Calculated properties

## CrNiSb2 (P-3m1)
DFT-r2SCAN results
formation energy from the elements: -0.16 eV/atom

## orthorhombic MoNi₅ (No. 65)
MACE-MPA-0 (machine-learned potential) results
remark: without LO-TO splitting
highest Γ-point phonon frequency: 232 cm⁻¹

## tetragonal V₂MoFe (No. 123)
DFT-r2SCAN results
Js: 0.13 T
Fermi-level spin polarization: 15 %

## tetragonal NiCo₂Ge₂ (No. 127), at a pressure of 20 GPa
DFT-r2SCAN results
lattice parameter along the a axis: 6.474 angstrom
length of lattice vector c: 2.618 angstrom
crystallographic density Dx: 9.742 g/cc
average nearest-neighbour interatomic distance: 2.299 angstrom
shortest Co nearest-neighbour distance: 2.263 angstrom
d_max from Co to its first coordination shell: 2.818 angstrom

## Aurivillius-phase SrBi₂Ta₂O₉ (No. 36), La dopant on a Sr site (LaSr), in the growth limit that most favours this defect
r2SCAN with HSE06 band edges results
remark: further charges may be stable
defect formation energy of the +1 charge state for EF at the valence band edge: -2.96 eV
defect formation energy of the 0 charge state for EF at the valence band edge: 0.79 eV

## ZnRhF6 (R-3)
DFT-r2SCAN results
phonon free energy at 50 K: 53 meV atom⁻¹
phonon free energy at 100 K: 50 meV atom⁻¹
phonon free energy at 200 K: 38 meV atom⁻¹
phonon free energy at 298 K: 18 meV atom⁻¹
phonon free energy at 600 K: -84 meV atom⁻¹
phonon free energy at 1000 K: -277 meV atom⁻¹

## cubic SrY₂O₄ (No. 227), Zr dopant on an Y site (ZrY)
r2SCAN with HSE06 band edges results
remark: further charges may be stable
zero-phonon energy for hole capture at a centre of charge 0: 4.73 eV
reorganization energy for hole capture by the q = 0 defect: 1.08 eV
average phonon energy ⟨ħω⟩ for hole trapping at a defect of charge 0: 62 meV
lower bound to the Huang-Rhys S factor for hole capture at a centre in charge state 0: 17.3
classical energy barrier for hole capture by multiphonon emission at charge 0: 3.10 eV
Eem (radiative h⁺ capture, initial charge 0): 3.66 eV

## monoclinic La₄RuIn₂ (No. 11)
DFT-r2SCAN results
D(EF): 0.71 per eV per atom

## BiInSe3 (R3m), holes
r2SCAN with spin–orbit coupling results
remark: The undoped crystal's own electrons and holes change the coefficient by 10 μV/K or more up to 10¹⁸ per cm³ at 600 K and up to 10¹⁹ at 900 K, and the second set's often at heavier doping and lower temperature too. Those values hang on the gap, and on giving electrons and holes the same relaxation time. r2SCAN usually makes a gap too narrow. HSE06 gives these bands a gap of 0.64 eV
highest power factor normalised by the relaxation time at 300 K: 8.0 ×10¹⁰ W/(m K² s)
highest power factor normalised by the relaxation time at 600 K: 27 ×10¹⁰ W/(m K² s)
highest power factor normalised by the relaxation time at 900 K: 51 ×10¹⁰ W/(m K² s)

## (010)-oriented orthorhombic MnRu₆Al₅ surface (No. 65)
DFT-r2SCAN results
remark: on (010), O next to Al, H to Ru
r2SCAN H₂O* dissociation barrier: 0.66 eV
r2SCAN E_act for surface dissociation of H₂O (gas-phase initial state): 0.15 eV
TS energy for H₂O bond scission calculated with the r2SCAN meta-GGA: 0.155 eV

## orthorhombic FrCuUSe₃ (No. 63)
r2SCAN+rVV10 results
Js: 0.13 T

## monoclinic Li₂Ca₂IrO₆ (No. 12)
DFT-r2SCAN results
binding energy per atom relative to free atoms (SOC included): 4.85 eV/atom

## monoclinic Ho₅Ir₂ (No. 15)
DFT-r2SCAN results
average net Bader charge per Ho atom: 1.14 e
average net Bader charge per Ir atom: -2.86 e

## C7H20Cl3CoN4O5 (Pc)
r2SCAN+rVV10 results
C 2p orbital occupancy per atom: 2.8
centre of gravity of the occupied C 2p states with respect to the top of the valence band: -5.20 eV
O 2p orbital occupancy per atom: 4.7
centre of gravity of the occupied O 2p states with respect to the top of the valence band: -3.62 eV
Cl 3p orbital occupancy per atom: 4.2
centre of gravity of the occupied Cl 3p states with respect to the top of the valence band: -2.26 eV

## rhombohedral K₂LiAlH₆ (No. 166), missing H atom (VH), Wyckoff position 18h (0.14, 0.86, 0.46)
r2SCAN with HSE06 band edges results
charge-state transition level (+/0) referenced to the VBM: 2.48 eV
charge-state transition level (+/0) under the CBM: 1.21 eV

## cubic spinel ZnIn₂O₄
DFT-r2SCAN results
square root of the per-axis mean-square displacement (MSD) of Zn at 0 K: 0.042 angstrom
square root of the per-axis mean-square displacement (MSD) of In at 0 K: 0.033 angstrom
square root of the per-axis mean-square displacement (MSD) of O at 0 K: 0.053 angstrom